| Compound | Space group | Functional | zz component of the Cu electric-field-gradient tensor in its principal axis system [×10²¹ V/m²] | EFG asymmetry parameter η at the Cu site | Size of the Cu NMR quadrupolar coupling C_Q [MHz] | Highest ν_NQR(Cu) [MHz] |
|---|---|---|---|---|---|---|
| Pd6CuIn5 | #71 | DFT (r2SCAN) | 0.35 | 0.18 | 1.84 | 0.927 |